Crystal  Space group  Method  Result
TlTcFe2  I4/mmm  DFT-r2SCAN  unit cell volume (16 atoms) 248.8 Å³
B2F4  P21/c  r2SCAN+rVV10  unit cell volume 149.2 Å³; number of formula units Z 2; volume per atom 12.43 Å³
TiTaCAl  R3m  DFT-PBE  unit cell volume (hexagonal axes, 12 atoms) 171.6 Å³
HfY2As3  C2/m  DFT-PBEsol  unit cell volume (12 atoms) 263.9 Å³; volume per atom 21.99 Å³
BePt2Si  Fm-3m  DFT-r2SCAN  unit cell volume 205.1 Å³; number of atoms in the cell 16
V3NbNi4  I4/mmm  SevenNet-0 (machine-learned potential)  unit cell volume (Z = 2) 202.4 Å³; volume per atom 12.65 Å³
AuRhSr2N  P4/mmm  DFT-PBEsol  unit cell volume 106.2 Å³; number of formula units Z 1
BiPbIn3  P21/m  DFT-PBEsol  unit cell volume 278.6 Å³; number of formula units Z 2